Computed values

AM05 run on Ca2NCl (No. 166) finished: unit cell volume (hexagonal axes, 12 atoms) = 224.4 Å³
DFT (r2SCAN) run on YAgS2 (No. 164) finished: unit cell volume (4 atoms) = 86.29 Å³
SevenNet-l3i5 (machine-learned potential) run on Ba2ZrTiO6 (No. 123) finished: unit cell volume = 143.3 Å³, number of atoms in the cell = 10
r2SCAN+U run on Ce2(SeO3)3 (No. 62) finished: unit cell volume (56 atoms) = 845.0 Å³